First-principles data

With r2SCAN meta-GGA, we obtain for Ga₄NiRh₃Sr₂ [P-4m2] an ε2 at 0.5 eV excluding the intraband (Drude) term of 72, an ε2 at 0.75 eV excluding the intraband (Drude) term of 62, an ε2 at 1 eV excluding the intraband (Drude) term of 45, an ε2 at 1.25 eV excluding the intraband (Drude) term of 33, an ε2 at 1.5 eV excluding the intraband (Drude) term of 24 and an ε2 at 2 eV excluding the intraband (Drude) term of 15.

With r2SCAN+U, we obtain for CrCs₂F₁₀H₄ [P2₁/c] a 11 component of the elastic stiffness tensor in Voigt notation of 30.6 GPa, a 12 component of the elastic stiffness tensor in Voigt notation of 16.3 GPa, a 13 component of the elastic stiffness tensor in Voigt notation of 12.5 GPa, a 22 component of the elastic stiffness tensor in Voigt notation of 19.7 GPa, a 23 component of the elastic stiffness tensor in Voigt notation of 15.1 GPa and a 33 component of the elastic stiffness tensor in Voigt notation of 23.1 GPa.

Calculations on beta-P₂Zn [P2₁/c] with r2SCAN meta-GGA yield a slope of Eg(T) at room temperature of -0.27 meV/K, a band gap ZPR of -64 meV, a band-gap renormalisation ΔEg at room temperature of -114 meV, a change in band gap from 0 to 300 K of -50 meV and an average electronic permittivity εel of 9.10.

Calculations on a two-dimensional (2D) nanosheet of BiHfTe [R-3m] (4 layers thick) with r2SCAN+D3(BJ) yield a workfunction of 4.81 eV.